Calculated properties

CsZnAs in C2/m was studied in DFT-PBEsol, where its min. optical phonon freq. at Γ (imag. as negative) equals 33.41 cm⁻¹.

Within DFT-r2SCAN, InY in Cmcm, #63 is found to have a plasma frequency of 3.21 eV, an rms band velocity at the Fermi level of 4.29 ×10⁵ m/s, an interconnect figure of merit ρλ of 21.5 ×10⁻¹⁶ Ω m², a smallest principal plasma frequency of 2.59 eV, a maximum plasma energy ħω_p of 3.65 eV and a ρλ product along the best axis of 16.1 ×10⁻¹⁶ Ω m².

Within r2SCAN+rVV10 with HSE06 band edges, the ScTaO₄(110) (P2/c)/ZnTiO₃(10-14) (R-3) interface is found to have a valence band offset ΔEv (positive if lower in the substrate) of 0.416 eV and a conduction band offset ΔEc (positive if lower in the substrate) of 1.45 eV.

Rh3Ge2 in P-3m1 was studied in WC, where its mean density of states in a window of roughly ±0.2 eV centred on EF equals 0.276 states/eV per atom.

Within DFT-r2SCAN, CMoSi₂VY₂ in Cm, #8 is found to have a zz component of the V electric-field-gradient tensor in its principal axis system of -5.52 ×10²¹ V/m², an electric field gradient asymmetry η at the vanadium nucleus of 0.29, a size of the V NMR quadrupolar coupling CQ of 6.94 MHz, a max. NQR freq. (V) of 1.47 MHz, a zz component of the Mo electric-field-gradient tensor in its principal axis system of -10.1 ×10²¹ V/m² and an electric field gradient asymmetry η at the molybdenum nucleus of 0.45.

Within r2SCAN with HSE06 band edges, the point defect Cl_S in S₃Y₂ in Pnma, #62 (4c site at fractional coordinates (0.27, 0.25, 0.19), growth optimized for forming this defect) (remark: Its formation energy is below zero at every Fermi level, so either the crystal takes up this defect in bulk, or a competing phase that would limit it isn't listed) is found to have a defect formation energy ΔHD,q (q = +1, EF = EV) of -1.71 eV and a defect formation energy ΔHD,q (q = 0, EF = EV) of -0.28 eV.

Within DFT-r2SCAN, AsBaO₆Sb in P312, #149 (absolute temperature 300 K) is found to have a median phonon group velocity (heat-carrying modes, κ_max direction) of 2.3 km s⁻¹ and a median relaxation time of heat-carrying phonons along the highest-κ direction of 11 ps.

Within r2SCAN+U, CsO₁₉P₅V₃ in Cm, #8 is found to have an E_hull of 0.0 meV atom⁻¹ and a ρ_calc of 3.14 g/cm^3.